Calculations on Na2FeInO4 in P2/m with r²SCAN+U yield an E_f of -1.85 eV per atom.